Computed values

| Crystal | Space group | Case | Method | Remark | Result |
|---|---|---|---|---|---|
| Ag2AuCuF6 | P-1 | - | r²SCAN | - | minimum Cu–F interatomic distance 1.87 angstrom; minimum Au–F interatomic distance 2.10 angstrom; minimum Ag–F interatomic distance 2.27 angstrom |
| Ge2NiY3Zn3 | P-62m | - | r²SCAN | - | Y 4d projected DOS at the Fermi level (states/eV per Y atom) 0.55; Ni 3d projected DOS at the Fermi level (states/eV per Ni atom) 0.29; Zn 3d projected DOS at the Fermi level (states/eV per Zn atom) 0.011; Ge 4s projected DOS at the Fermi level (states/eV per Ge atom) 0.005; Ge 4p projected DOS at the Fermi level (states/eV per Ge atom) 0.21 |
| Co2K4O5Rb2 | P4_2/mnm | - | r2SCAN+rVV10 | - | formation enthalpy -1.37 eV per atom |
| Cl12Cu3PuRb4 | Fmmm | - | r2SCAN+U+rVV10 | - | mean atoms-in-molecules (AIM) charge on Rb 0.88 e; mean atoms-in-molecules (AIM) charge on Cu 0.85 e; mean atoms-in-molecules (AIM) charge on Pu 2.10 e; mean atoms-in-molecules (AIM) charge on Cl -0.68 e |
| BaCeP2 | R-3m | - | r2SCAN+rVV10 | - | minimum Ce–P interatomic distance 2.88 angstrom; minimum Ba–P interatomic distance 3.27 angstrom |
| In2MgY3 | Cmmm | - | r²SCAN | - | bulk modulus K 57 GPa |
| BaIrGa3 | Imma | - | r²SCAN | - | bulk modulus K 85 GPa |
| Y3Ni6Al2 | Im-3m | - | r²SCAN | - | real dielectric function ε_1(633 nm) -14; optical dielectric constant (imaginary part, 633 nm) 28 |
| Fe2MoNi9 | P4/mmm | - | r²SCAN | - | stiffness matrix element C11 315 GPa; stiffness matrix element C12 181 GPa; stiffness matrix element C13 179 GPa; stiffness matrix element C33 308 GPa; stiffness matrix element C44 138 GPa; stiffness matrix element C66 127 GPa |
| N2Np2Se | P-3m1 | - | r²SCAN | - | formation enthalpy -1.79 eV per atom |
| α-quartz germania | - | V_{O}-mediated N_{O} diffusion, q = +1 | HSE | r2SCAN's barrier changed by -0.34 eV from the smaller supercell to the larger, so it may not be converged in the cell's size; In r2SCAN a form with the empty site further from the guest, or the host further rearranged, lies up to 1.4 eV below the lowest compact form; The r2SCAN search in 243 sites also met a path whose top is at only about 2.0 eV | migration barrier for 3D percolation 2.96 eV |
| barium neodymium niobate (Ba2NdNbO6) | Fm-3m | - | r²SCAN | - | principal component of the electric field gradient at the barium site 0.00 ×10²¹ V/m²; principal component of the electric field gradient at the neodymium site 0.00 ×10²¹ V/m²; principal component of the electric field gradient at the niobium site 0.00 ×10²¹ V/m²; principal component of the electric field gradient at the oxygen site -1.96 ×10²¹ V/m²; O quadrupolar asymmetry parameter η_Q 0.00; O quadrupolar coupling constant C_Q (absolute value) 1.21 MHz |